Simulation summary

With DFT (r2SCAN), we obtain for Ti3Ca on amorphous SiO2 (remark: a learned potential made the glass) an effective metal work function of 2.969 eV, a vacuum WF of the gate electrode with the dielectric removed of 2.640 eV and an unrelaxed work of separation of 2.644 J/m^2.
With DFT (r2SCAN), we obtain for the interface between crystalline HfVN2 and a-Al2O3 (remark: a learned potential made the glass; this method failed its lab check) an effective metal work function of 3.054 eV.
With DFT (r2SCAN), we obtain for the interface between crystalline AuIr and a-HfO2, with 4.5 O/nm² at the interface (remark: a learned potential made the glass; this method failed its lab check) an effective metal work function of 6.050 eV.
Calculations on the interface between crystalline Ti3Zr and a-Al2O3 with DFT (r2SCAN) (remark: a learned potential made the glass; this method failed its lab check) yield an effective metal work function of 3.547 eV.
With DFT (r2SCAN), we obtain for the interface between crystalline Os3Cu and a-HfO2, with 2 O/nm² at the interface (remark: a learned potential made the glass; this method failed its lab check) an effective metal work function of 4.859 eV.
With DFT (r2SCAN), we obtain for crystalline Nb3YN4 on amorphous Al2O3 with 7 O/nm² between them (remark: a learned potential made the glass; this method failed its lab check) an effective metal work function of 5.206 eV.